1. GeSiN$_{2}$O (Cc, #9): MACE-MPA-0+D3(BJ) (machine-learned potential) cell volume (Z = 4) 257.4 Å³